First-principles data

- HfMo2O8 (P213): r2SCAN unit cell volume 767.8 Å³, number of atoms in the cell 44, volume per atom 17.45 Å³